According to SOGGA, barium digermanide in Cmmm has a mean density of states in a window of roughly ±0.4 eV centred on E_F of 0.484 states/eV per atom.

At the HSE06 level, Ta_Mo in MoV₇ in R3̄m (1 in 4) (remark: doubtful: it relaxed to a cell whose proportions differ from the given one's by over 8%) shows a mean density of states in a window of roughly ±0.4 eV centred on E_F of 1.000 states/eV per atom.

At the vdW-DF3-opt1 level, Ni_Sb (q = 0) (5-fold site) in Ni₃Sb₂Sn₂ in P1 (35-atom cell) shows a mean density of states in a window of roughly ±0.4 eV centred on E_F of 0.499 states/eV per atom.

At the PBEsol level, Ti3InN in Cmmm shows a mean density of states in a window of roughly ±0.4 eV centred on E_F of 0.660 states/eV per atom.

According to HSE06, Mo substituting for V (next to 8 V) in V7Co in Im-3m (1 in 28) has a mean density of states in a window of roughly ±0.4 eV centred on E_F of 0.852 states/eV per atom.

According to BEEF-vdW, Sr3CaAg8 in C2 has a mean density of states in a window of roughly ±0.4 eV centred on E_F of 0.396 states/eV per atom.

According to PBEsol, AsAuLa in P6₃/mmc has a mean density of states in a window of roughly ±0.4 eV centred on E_F of 0.664 states/eV per atom.

At the r²SCAN+SOC level, HfNb11 in Cmmm shows a mean density of states in a window of roughly ±0.4 eV centred on E_F of 1.361 states/eV per atom.